r2SCAN + SOC gives MgHgCl4 (C2/m) a valence-band spin splitting of 0.00 meV, a valence-band spin-splitting coefficient α of 0.00 eV Å, a spin splitting of the conduction band of 0.00 meV and a conduction-band spin-splitting constant α of 0.00 eV Å.
r2SCAN + SOC gives C15H15Cl2N3O4 (P-1) a valence-band spin splitting of 0.00 meV, a valence-band spin-splitting coefficient α of 0.00 eV Å, a spin splitting of the conduction band of 0.00 meV and a conduction-band spin-splitting constant α of 0.00 eV Å.
r2SCAN + SOC predicts that orthorhombic MgInGaS$_{4}$ (Imma, #74) has a valence-band spin splitting of 0.00 meV, a valence-band spin-splitting coefficient α of 0.00 eV Å, a spin splitting of the conduction band of 0.00 meV and a conduction-band spin-splitting constant α of 0.00 eV Å.
r2SCAN + SOC gives triclinic (P$_{3}$N$_{5}$H$_{5}$Cl$_{4}$)(P$_{2}$O$_{2}$NCl$_{4}$) (P$\bar{1}$, #2) a valence-band spin splitting of 0.00 meV, a valence-band spin-splitting coefficient α of 0.00 eV Å, a spin splitting of the conduction band of 0.00 meV and a conduction-band spin-splitting constant α of 0.00 eV Å.
r2SCAN + SOC predicts that orthorhombic BaO$_{3}$ (Aea2, #41) has a valence-band spin splitting of 0.00 meV, a spin splitting of the conduction band of 0.00 meV and a conduction-band spin-splitting constant α of 0.06 eV Å.
r2SCAN + SOC gives Ba2(HF2)(PF6)F2 (P-1) a valence-band spin splitting of 0.00 meV, a valence-band spin-splitting coefficient α of 0.00 eV Å, a spin splitting of the conduction band of 0.00 meV and a conduction-band spin-splitting constant α of 0.00 eV Å.
r2SCAN + SOC predicts that orthorhombic PbReO$_{4}$Cl (Pmn2$_{1}$, #31) has a valence-band spin splitting of 2 meV, a valence-band spin-splitting coefficient α of 0.06 eV Å, a spin splitting of the conduction band of 280 meV and a conduction-band spin-splitting constant α of 0.85 eV Å.
r2SCAN + SOC gives triclinic C$_{10}$H$_{13}$ClN$_{6}$O$_{3}$ (P$\bar{1}$, #2) a valence-band spin splitting of 0.00 meV, a valence-band spin-splitting coefficient α of 0.00 eV Å, a spin splitting of the conduction band of 0.00 meV and a conduction-band spin-splitting constant α of 0.00 eV Å.
r2SCAN + SOC predicts that Tl2Cr3O12 (Pbcn) has a valence-band spin splitting of 0.00 meV, a valence-band spin-splitting coefficient α of 0.00 eV Å, a spin splitting of the conduction band of 0.00 meV and a conduction-band spin-splitting constant α of 0.00 eV Å.
r2SCAN + SOC gives KNaBa2(BO3)2 (C2/m) a valence-band spin splitting of 0.00 meV, a valence-band spin-splitting coefficient α of 0.00 eV Å, a spin splitting of the conduction band of 0.00 meV and a conduction-band spin-splitting constant α of 0.00 eV Å.
r2SCAN + SOC predicts that Na2Ca3I8 (C2/m) has a valence-band spin splitting of 0.00 meV, a valence-band spin-splitting coefficient α of 0.00 eV Å, a spin splitting of the conduction band of 0.00 meV and a conduction-band spin-splitting constant α of 0.00 eV Å.
r2SCAN + SOC gives LiZrCoSn (F-43m) a valence-band spin splitting of 0.00 meV, a valence-band spin-splitting coefficient α of 0.09 eV Å, a spin splitting of the conduction band of 0.00 meV and a conduction-band spin-splitting constant α of 0.08 eV Å.
r2SCAN + SOC predicts that C10H12O2 (P-1) has a valence-band spin splitting of 0.00 meV, a valence-band spin-splitting coefficient α of 0.00 eV Å, a spin splitting of the conduction band of 0.00 meV and a conduction-band spin-splitting constant α of 0.00 eV Å.
r2SCAN + SOC gives monoclinic Zr$_{5}$Ti$_{7}$O$_{24}$ (P2, #3) a valence-band spin splitting of 0.00 meV and a spin splitting of the conduction band of 0.00 meV.
r2SCAN + SOC gives cubic K$_{2}$LaAtO$_{6}$ (Fm$\bar{3}$m, #225) a valence-band spin splitting of 0.00 meV, a valence-band spin-splitting coefficient α of 0.00 eV Å, a spin splitting of the conduction band of 0.00 meV and a conduction-band spin-splitting constant α of 0.00 eV Å.
r2SCAN + SOC gives rhombohedral Al$_{3}$O$_{3}$(PO$_{4}$) (R3m, #160) a valence-band spin splitting of 0.00 meV and a spin splitting of the conduction band of 0.00 meV.
r2SCAN + SOC predicts that Na3Y2BiSe6 (C2/m) has a valence-band spin splitting of 0.00 meV, a valence-band spin-splitting coefficient α of 0.00 eV Å, a spin splitting of the conduction band of 0.00 meV and a conduction-band spin-splitting constant α of 0.00 eV Å.
r2SCAN + SOC gives RbLaTiSe4 (P21/m) a valence-band spin splitting of 0.00 meV, a valence-band spin-splitting coefficient α of 0.00 eV Å, a spin splitting of the conduction band of 0.00 meV and a conduction-band spin-splitting constant α of 0.00 eV Å.
r2SCAN + SOC predicts that monoclinic RbScGeS$_{3}$ (P2$_{1}$/m, #11) has a valence-band spin splitting of 0.00 meV, a valence-band spin-splitting coefficient α of 0.00 eV Å, a spin splitting of the conduction band of 0.00 meV and a conduction-band spin-splitting constant α of 0.00 eV Å.
r2SCAN + SOC predicts that C12H11ClN4O (P-1) has a valence-band spin splitting of 0.00 meV, a valence-band spin-splitting coefficient α of 0.00 eV Å, a spin splitting of the conduction band of 0.00 meV and a conduction-band spin-splitting constant α of 0.00 eV Å.
r2SCAN + SOC predicts that C13H16N6O (P-1) has a valence-band spin splitting of 0.00 meV, a valence-band spin-splitting coefficient α of 0.00 eV Å, a spin splitting of the conduction band of 0.00 meV and a conduction-band spin-splitting constant α of 0.00 eV Å.
r2SCAN + SOC gives monoclinic C$_{10}$H$_{11}$BrO (P2$_{1}$, #4) a valence-band spin splitting of 1 meV and a spin splitting of the conduction band of 1 meV.
r2SCAN + SOC predicts that tetragonal ZnAu$_{2}$O$_{4}$ (I4$_{1}$/a, #88) has a valence-band spin splitting of 0.00 meV, a valence-band spin-splitting coefficient α of 0.00 eV Å, a spin splitting of the conduction band of 0.00 meV and a conduction-band spin-splitting constant α of 0.00 eV Å.
r2SCAN + SOC predicts that monoclinic Ag$_{2}$GeO$_{2}$F$_{2}$ (C2/m, #12) has a valence-band spin splitting of 0.00 meV, a valence-band spin-splitting coefficient α of 0.00 eV Å, a spin splitting of the conduction band of 0.00 meV and a conduction-band spin-splitting constant α of 0.00 eV Å.
r2SCAN + SOC predicts that monoclinic C$_{6}$H$_{18}$O$_{8}$P$_{2}$Zn (C2/c, #15) has a valence-band spin splitting of 0.00 meV, a valence-band spin-splitting coefficient α of 0.00 eV Å, a spin splitting of the conduction band of 0.00 meV and a conduction-band spin-splitting constant α of 0.00 eV Å.
r2SCAN + SOC predicts that triclinic ZnSnP$_{2}$O$_{7}$ (P$\bar{1}$, #2) has a valence-band spin splitting of 0.00 meV, a valence-band spin-splitting coefficient α of 0.00 eV Å, a spin splitting of the conduction band of 0.00 meV and a conduction-band spin-splitting constant α of 0.00 eV Å.
r2SCAN + SOC predicts that tetragonal BaAg$_{2}$S$_{2}$ (I4$_{1}$/amd, #141) has a valence-band spin splitting of 0.00 meV, a valence-band spin-splitting coefficient α of 0.00 eV Å, a spin splitting of the conduction band of 0.00 meV and a conduction-band spin-splitting constant α of 0.00 eV Å.
r2SCAN + SOC predicts that Si6O7Cl10 (P21/m) has a valence-band spin splitting of 0.00 meV, a valence-band spin-splitting coefficient α of 0.00 eV Å, a spin splitting of the conduction band of 0.00 meV and a conduction-band spin-splitting constant α of 0.00 eV Å.
r2SCAN + SOC gives cubic CeNH (F$\bar{4}$3m, #216) a valence-band spin splitting of 190 meV and a spin splitting of the conduction band of 4 meV.
r2SCAN + SOC gives monoclinic Rb$_{2}$Tl$_{2}$SnCl$_{6}$ (C2/m, #12) a valence-band spin splitting of 0.00 meV, a valence-band spin-splitting coefficient α of 0.00 eV Å, a spin splitting of the conduction band of 0.00 meV and a conduction-band spin-splitting constant α of 0.00 eV Å.
r2SCAN + SOC gives orthorhombic K$_{2}$GeBr$_{4}$ (Fdd2, #43) a valence-band spin splitting of 68 meV and a spin splitting of the conduction band of 35 meV.
r2SCAN + SOC predicts that rhombohedral Li$_{8}$CeS$_{6}$ (R$\bar{3}$, #148) has a valence-band spin splitting of 0.00 meV, a valence-band spin-splitting coefficient α of 0.00 eV Å, a spin splitting of the conduction band of 0.00 meV and a conduction-band spin-splitting constant α of 0.00 eV Å.